Q: What does VASP (RPBE) give for Pt/Ir/Ru(0001) at 25 °C and 10 Pa (remark: counted from water less hydrogen)?
A: The energy of adsorbed oxygen is 1.96 eV.